First-principles data

Al9 La11 Zn4 (space group Cmmm) was studied in DFT (r2SCAN), where its states at the Fermi level equals 0.59 per eV per atom.
Within r²SCAN+rVV10, C$_{20}$H$_{16}$Cl$_{2}$N$_{2}$O$_{4}$Zn$_{2}$ (space group P$\bar{1}$) is found to have an electrons per atom (filled shells, N 2p) of 3.7, a band centre from the valence band top (filled shells, N 2p) of -4.05 eV, an electrons per atom (filled shells, H 1s) of 0.7, a band centre from the valence band top (filled shells, H 1s) of -4.86 eV, an electrons per atom (filled shells, Zn 3d) of 10 and a band centre from the valence band top (filled shells, Zn 3d) of -4.16 eV.
Fe1 Zn1 (space group Pmma) was studied in DFT (r2SCAN), where its states at the Fermi level equals 0.41 per eV per atom.
La2CuAu4Al3 (space group P-4m2) was studied in DFT (r2SCAN), where its states at the Fermi level equals 0.48 per eV per atom.
Within r²SCAN + spin-orbit coupling, holes in Hf1 Mg1 O3 (space group R3c) is found to have a Seebeck coefficient at 900 K (doping 1e+18 per cm³) of 896 μV/K, a Seebeck coefficient at 900 K (doping 1e+19 per cm³) of 698 μV/K, a Seebeck coefficient at 900 K (doping 1e+20 per cm³) of 500 μV/K and a Seebeck coefficient at 900 K (doping 1e+21 per cm³) of 303 μV/K.
Within r²SCAN+D3(BJ), Cl2 Sr2 Te1 (space group P$\bar{3}$m1) (in the Ca$_{2}$TeCl$_{2}$ lattice) is found to have a mean distance to the nearest neighbour of 2.899 Å and a mean distance from the Sr site to its 7 nearest neighbours of 3.015 Å.
Within hybrid DFT (HSE06), magnesium-site aluminum in Mg4 N4 Ti1 (space group P$\bar{1}$) (atomic position 2i: 0.25, 0.74, 0.5) is found to have a transition level above valence band (+1/0) of 2.74 eV and a transition level below conduction band (+1/0) of 0.04 eV.
Nb1 Rh2 Sb2 Y1 (space group Pmn2$_{1}$) was studied in r²SCAN + spin-orbit coupling (remark: The undoped crystal's own electrons and holes change the coefficient by 10 μV/K or more up to 10¹⁸ per cm³ at 600 K and up to 10¹⁹ at 900 K, and the second set's often at heavier doping and lower temperature too. Those values hang on the gap, and on giving electrons and holes the same relaxation time. HSE06 gives these bands a gap of 1.07 eV), where its undoped conductivity over relaxation time (600 K) equals 0.0052 ×10¹⁸ per Ω m s and its undoped conductivity over relaxation time (900 K) equals 0.098 ×10¹⁸ per Ω m s.
Within MACE-MPA-0 (machine-learned potential), TiMo5Ir2 (space group P-4m2) is found to have a lowest optical phonon at the zone centre (negative if imaginary) of 32.13 cm⁻¹.
La3 Na1 S7 Si1 (space group P6$_{3}$) was studied in hybrid DFT (HSE06), where its theoretical band gap equals 2.92 eV.
Within mBEEF, Rb5AgO2Te (space group P4/mmm) is found to have a formation energy of -1.15 eV/atom.
CaAu8Sn3 (space group R3m) was studied in hybrid DFT (HSE06), where its theoretical band gap equals 0.00 eV.
Pt2 Sn1 U1 (space group P6$_{3}$/mmc) was studied in DFT (LDA) (remark: doubtful: it includes the strain energy of another functional's geometry), where its formation energy equals -0.42 eV/atom.
MgPt2Zn6 (space group C2/m) was studied in DFT (r2SCAN), where its permittivity at 633 nm (ε1) equals -8.1 and its permittivity at 633 nm (ε2) equals 20.
Within DFT (r2SCAN), Al3 Fe1 Sc2 (space group R$\bar{3}$m) is found to have a magnetisation of 0.33 T and a spin polarisation at Fermi level of 15 %.
Within r²SCAN+rVV10 with HSE06 band edges, a nickel interstitial defect in zinc blende InAs (growth conditions most conducive to defect formation) (remark: further charges may be stable) is found to have a formation energy with Fermi level at valence band top (charge +3) of 2.20 eV, a formation energy with Fermi level at valence band top (charge +2) of 1.76 eV and a formation energy with Fermi level at valence band top (charge +1) of 1.29 eV.
Cl3 Cu2 I1 (space group Pm) was studied in hybrid DFT (HSE06), where its theoretical least direct gap equals 1.45 eV.
Within DFT-PBEsol, Cd2 Ir3 Zr2 (space group R$\bar{3}$m) (uniaxial strain ∥ [1$\bar{1}$00]: -2.4%) is found to have a density of states within about 0.2 eV of the Fermi level of 0.499 states/eV per atom, an energy relative to the unstrained cell of 5.743 meV/atom and a uniaxial stress, positive in tension of -4.200 GPa.
Within DFT (r2SCAN), a Ga1 Ni2 Sc1(1 0 0) slab (space group Fm$\bar{3}$m) (half a plane of Ni termination above ScGa) is found to have a surface energy of 1.97 J/m2.
Within PET-OMat-S (machine-learned potential), Cd1 S5 Sr4 (space group I4/mmm) is found to have a volume of 26.6 Å³/atom.
Within r²SCAN+rVV10, a Ba1 Ca2 Se4 Sr1(1 0 $\bar{1}$) slab (space group P2/m) (Se termination above SrCa, from the bulk band edges) is found to have a surface electron affinity of 2.66 eV.
Within DFT (r2SCAN), Cu2 Mg3 Zn7 (space group R$\bar{3}$m) is found to have an interband ε2 (0.5 eV) of 91, an interband ε2 (0.75 eV) of 71, an interband ε2 (1 eV) of 72, an interband ε2 (1.25 eV) of 64, an interband ε2 (1.5 eV) of 48 and an interband ε2 (2 eV) of 23.
Within DFT (r2SCAN), C4 La1 N8 Rb1 Si1 (space group I$\bar{4}$) (remark: signs depend on the cell's orientation) is found to have a second-harmonic coefficient (d14) of 0.73 pm/V and a second-harmonic coefficient (d31) of 0.21 pm/V.
amorphous Si81Zr19 oxynitride with 65% N was studied in r²SCAN+rVV10 (remark: a learned potential made the glass), where its density equals 3.37 g/cm³.